crystal & symmetry & method & longitudinal elastic modulus (AMSET input) [GPa] \\
\hline
LiZr2N3 & Cmcm & strained cells' stresses (r2SCAN) & 199 \\
BeTe & P63mc & strained cells' stresses (r2SCAN) & 116 \\
S4N2 & P42nm & strained cells' stresses (r2SCAN) & 15 \\